Task: estimate the r²SCAN result for Na2Pd(SO4)2 (P-1).
Answer: effective mass m_n* for electrons 8° away from the a axis 8.3 m_e and electron effective mass m* along a direction tilted 14° from the reciprocal axis b* 37 m_e

Task: estimate the r²SCAN result for Ta2Ni5 (Ibam).
Answer: lightness (L*) 82, CIELAB a* -1, b* 1 and C* 1